Computed values

We ran DFT (r2SCAN) on the (10-11) surface of MgZn2N2 (P-3m1) (ending in Zn over N) and found that its direction-averaged surface stress (tensile positive) is 5.9 N/m.